Calculated properties

[r²SCAN+rVV10] AuGaLa2Se5 in Cmc2_1: C11 = 127 GPa, C12 = 48.1 GPa, C13 = 47.0 GPa, C22 = 60.9 GPa, C23 = 35.9 GPa, C33 = 90.6 GPa
[r²SCAN+rVV10] Te4Zr in P4/mcc: real permittivity ε′ at 633 nm = 12, imaginary part of the dielectric constant at a wavelength of 633 nm = 12
[r2SCAN] CuRh2Se4 in Fd-3m: copper electric field gradient (Vzz) = 0.00 ×10²¹ V/m², rhodium electric field gradient (Vzz) = -4.07 ×10²¹ V/m², Rh-site field-gradient asymmetry parameter = 0.00, selenium electric field gradient (Vzz) = -0.30 ×10²¹ V/m², Se-site field-gradient asymmetry parameter = 0.00
[r2SCAN] Fe4IrV in C2/m: electronic density of states at the Fermi level N(EF) = 0.56 per eV per atom
[r2SCAN] AuGeSc2 in P2_1/m: absorption cross section per unit volume of a small sphere in water from 400 to 700 nm = 17 μm²/μm³, absorption cross section per unit volume of a small sphere in water from 700 to 1350 nm = 6.3 μm²/μm³
[r2SCAN] Cu2Pd in P-3m1: E_form = -0.05 eV per atom
[r²SCAN+rVV10] Cmcm BaPd(010) on R-3m Bi2Te3(0001) (remark: this method failed a lab check: work of separation): ideal work of separation = 1.14 J m⁻²
[Boltzmann equation in PET-MAD, on a structure that the potential relaxed and DFT didn't] tungsten dioxide (WO2) in Pnma, temperature: 300, grain: 50: κl,avg (grain size 50 nm, 300 K, MLIP-BTE) = 7.40 W m-1 K-1
[r²SCAN with HSE06 band edges] Be3O4Sr in P-62c, C_O defect, 2d position, fractional coordinates 2/3, 1/3, 0.25, growth conditions that best promote this defect (remark: further charges may be stable): formation energy at the VBM for charge state -2 = 12.31 eV
[r2SCAN] scandium tellurate (Sc2TeO6) in P321, temperature: 600 K: frequency at 50% cumulative lattice thermal conductivity = 64 cm^-1, frequency at 90% cumulative lattice thermal conductivity = 157 cm^-1
[r2SCAN] CuRbS4Sm2 in Cmcm, temperature: 300 K: lattice thermal conductivity along the a axis = 3.8 W m-1 K-1, lattice thermal conductivity along the b axis = 2.1 W m-1 K-1, lattice thermal conductivity along the c axis = 2.2 W m-1 K-1
[r2SCAN] YZrNi8B2 in P6/mmm: reflectance (λ = 450 nm) = 63 %, reflectance (λ = 550 nm) = 62 %, reflectance (λ = 633 nm) = 62 %, reflectance (λ = 650 nm) = 62 %
[r²SCAN+rVV10] CsNa2Cl3 in Immm: VB1–VB2 splitting = 0.05 eV
[PBEsol] AlCu2O4Sc in R-3m, SL with (m, n) = (1, 1): E_form = -2.23 eV per atom
[r2SCAN] La2Pt4Sn3Ti in P-4m2, Mössbauer signal from 119Sn nuclei: mean IS (vs. CaSnO3 or SnO2) = 1.50 mm/s
[EAM (force field)] Ta4W in R-3m: wavenumber of the lowest-lying optical phonon at the Brillouin zone centre (negative if imaginary) = 113.2 cm^-1